lithium potassium tungstate (KLiWO4) in Cc, element: O
functional: a learned potential, harmonic, on a structure that the potential relaxed and DFT didn't
upper-to-lower edge frequency ratio of the lowest phonon band gap (machine-learning potential, 1 if no gap): 1.23
ZPE (MLIP): 66.8 meV/atom
vibrational entropy at 298 K from a machine-learning potential: 171.5 J/(mol K)
oxygen phonon band centre from a machine-learned interatomic potential: 443 cm⁻¹
rms displacement of O along one axis at 298 K from a machine-learned potential: 0.156 Å

SnGeO4 in I41/a
functional: PET-OMAD-S (machine-learned potential)
lowest zone-center optical phonon frequency (negative if imaginary): 113.6 cm⁻¹
mean coefficient of linear thermal expansion at T = 300 K: 7.702 ppm/°C
Grüneisen coefficient at a temperature of 300 K: 1.403
C_p at 300 K: 111.66 J/(mol K)
absolute entropy at 298.15 K: 107.22 J/(mol K)

ordered Zn₀.₂₅Cd₀.₇₅Se in P4̄3m
functional: PET-OMAD-S (machine-learned potential)
mean coefficient of linear thermal expansion at T = 300 K: 3.933 ppm/°C
Grüneisen coefficient at a temperature of 300 K: 0.426
C_p at 300 K: 48.04 J/(mol K)
absolute entropy at 298.15 K: 82.64 J/(mol K)

BiYb₂ in I4/mmm
functional: a learned potential, quasi-harmonic to first order, at constant pressure, on a structure that the potential relaxed and DFT didn't
constant-pressure heat capacity at 300 K from a machine-learning potential: 75.6 J/(mol K)

Ga2AlAs3 in P3m1
functional: PBEsol
lowest zone-center optical phonon frequency (negative if imaginary): 57.61 cm⁻¹
mean coefficient of linear thermal expansion at T = 300 K: 5.126 ppm/°C
basal-plane linear expansion coefficient α_⊥ at 300 K: 5.075 ppm/°C
c-axis coefficient of thermal expansion (CTE) at 300 K: 5.229 ppm/°C
Grüneisen coefficient at a temperature of 300 K: 0.650
C_p at 300 K: 137.52 J/(mol K)

K2Te in Fm-3m
functional: PET-OMAD-S (machine-learned potential)
lowest zone-center optical phonon frequency (negative if imaginary): 103.2 cm⁻¹
mean coefficient of linear thermal expansion at T = 300 K: 24.13 ppm/°C
Grüneisen coefficient at a temperature of 300 K: 1.050
C_p at 300 K: 75.33 J/(mol K)
absolute entropy at 298.15 K: 145.65 J/(mol K)

AgGd₃O₆ in P1̄
functional: PET-OMat, harmonic (on a structure that the potential relaxed and DFT didn't)
upper-to-lower edge frequency ratio of the lowest phonon band gap (machine-learning potential, 1 if no gap): 1
ZPE (MLIP): 52.0 meV/atom
vibrational entropy at 298 K from a machine-learning potential: 246 J/(mol K)
constant-volume heat capacity C_V at 298 K (MLIP, harmonic approximation): 209 J/(mol K)

AlGaNa₂Si₂ in P6̄m2
functional: PET-MAD, harmonic (on a structure that the potential relaxed and DFT didn't)
upper-to-lower edge frequency ratio of the lowest phonon band gap (machine-learning potential, 1 if no gap): 1
ZPE (MLIP): 37.7 meV/atom
vibrational entropy at 298 K from a machine-learning potential: 186.6 J/(mol K)
constant-volume heat capacity C_V at 298 K (MLIP, harmonic approximation): 135.6 J/(mol K)